Calculated properties

Compound & System & Method & Minimum optical phonon frequency ω$_{min}$ at the Γ point (imaginary modes negative) [1/cm] \\
\hline
delta-Pd$_2$Al$_3$ & under 4.5 GPa pressure & optB88-vdW & 139.2 \\